Simulation summary

Pb$_4$SnSe$_2$Te$_3$ in R3m, No. 160
functional: GFN1-xTB (tight binding)
conventional cell volume (hexagonal axes): 823.9 Å³
number of atoms in the cell: 30

ScYN$_2$ in Pmmn, No. 59
functional: PET-OMAD-S (machine-learned potential)
unit cell volume (8 atoms): 101.9 Å³

wurtzite SiGe in P6$_3$mc, No. 186
functional: rSCAN
unit cell volume (4 atoms): 85.63 Å³

LuSc(BO$_3$)$_2$ in R$\bar{3}$, No. 148
functional: r2SCAN
unit cell volume (hexagonal axes, 30 atoms): 318.6 Å³
volume per atom: 10.62 Å³

CrPtSb in F$\bar{4}$3m, No. 216
functional: PBE
unit cell volume: 240.7 Å³
number of formula units Z: 4

NiMn in Pmmn, No. 59
functional: PET-OMat-S (machine-learned potential)
conventional cell volume (4 atoms): 42.99 Å³

Pu2Cl2F3 in C2/m
functional: r2SCAN
unit cell volume (Z = 2): 258.2 Å³

alpha-carbon monoxide
functional: optPBE-vdW
unit-cell volume (8 atoms): 168.2 Å³

copper magnesium tin sulfide in I$\bar{4}$2m, No. 121
functional: r2SCAN
cell volume: 329.8 Å³
number of atoms in the cell: 16

Mn$_3$Co$_5$Pt$_2$ in P3m1, No. 156
functional: PET-OMat-S (machine-learned potential)
cell volume: 118.6 Å³
number of formula units Z: 1

Ag$_2$SnSSe$_2$ in Cmc2$_1$, No. 36
functional: PET-MAD-S 1.6 (machine-learned potential)
unit-cell volume: 636.5 Å³
number of formula units Z: 4
volume per atom: 26.52 Å³

VMn$_2$Sn in Fm$\bar{3}$m, No. 225
functional: PBEsol
volume of the unit cell: 209.6 Å³
number of atoms in the cell: 16

Ag$_2$Pd$_2$SnSb in P4mm, No. 99
functional: MACE-MPA-0 (machine-learned potential)
cell volume V (Z = 1): 116.6 Å³

MgIrAs2 in R3m
functional: PET-OMat-S (machine-learned potential)
volume of the conventional unit cell (hexagonal axes, 12 atoms): 287.1 Å³
volume per atom: 23.92 Å³

platinum diselenide in C2/m, No. 12
functional: rVV10
unit cell volume: 271.6 Å³
number of atoms in the cell: 12

Sn$_5$Se$_6$ in C2/m, No. 12
functional: HSE06
volume of the unit cell: 607.9 Å³
number of formula units Z: 2
volume per atom: 27.63 Å³

TaPtCuAl in F$\bar{4}$3m, No. 216
functional: EAM (force field)
conventional cell volume: 248.7 Å³
number of atoms in the cell: 16

VHfTaC3 in I4mm
functional: r²SCAN+rVV10
unit cell volume: 130.4 Å³
number of formula units Z: 2

Sc$_3$AsO$_6$ in I2$_1$3, No. 199
functional: r²SCAN+D4
cell volume V: 974.4 Å³
number of formula units Z: 8
volume per atom: 12.18 Å³

HgZnSe$_2$ in Cm, No. 8
functional: r²SCAN+SOC
conventional cell volume: 411.7 Å³
number of formula units Z: 4

MnAl$_2$Te$_4$ in I$\bar{4}$2m, No. 121
functional: r²SCANh
conventional cell volume: 448.8 Å³
number of atoms in the cell: 14

CsCrVO$_3$F$_3$ in Pnma, No. 62
functional: r²SCAN+U
conventional cell volume: 516.2 Å³
number of formula units Z: 4

Ba$_2$Cd$_2$P$_2$Te in R$\bar{3}$m, No. 166
functional: r²SCAN+rVV10
volume of the unit cell (hexagonal axes): 628.1 Å³
number of atoms in the cell: 21
volume per atom: 29.91 Å³

HfMoO$_4$(TeO$_3$) in P$\bar{3}$, No. 147
functional: r²SCAN+D4
volume of the unit cell: 333.4 Å³
number of atoms in the cell: 20
volume per atom: 16.67 Å³

ZrNbCSn in P-3m1
functional: r2SCAN
unit cell volume: 135.8 Å³
number of atoms in the cell: 8

ScTaN$_2$ in P6$_3$/mmc, No. 194
functional: r2SCAN
unit-cell volume (Z = 2): 85.76 Å³
volume per atom: 10.72 Å³

SnGe$_2$O$_5$ in Pbam, No. 55
functional: r2SCAN
unit cell volume (Z = 4): 372.2 Å³
volume per atom: 11.63 Å³

Co$_3$NiGe$_2$ in Pm, No. 6
functional: r2SCAN
volume of the conventional unit cell: 136.8 Å³
number of atoms in the cell: 12
volume per atom: 11.40 Å³

ScInAl$_2$N$_4$ in P4mm, No. 99
functional: PBEsol
unit cell volume: 82.25 Å³
number of formula units Z: 1

TaMoSiC3 in P3m1
functional: HISS
volume of the unit cell: 72.80 Å³
number of atoms in the cell: 6
volume per atom: 12.13 Å³

YAgTa2Te6 in P-1
functional: r²SCAN+rVV10
unit cell volume: 1116 Å³
number of formula units Z: 4

ZrMoCN in P3m1
functional: PBEsol
unit cell volume (8 atoms): 90.66 Å³